crystal, symmetry, theory, Bader partial charge averaged over Mg sites [e], Bader partial charge averaged over Pd sites [e], Bader partial charge averaged over Pt sites [e]
MgPd8Pt2, "C2/m, #12", r2SCAN, 1.62, -0.16, -0.18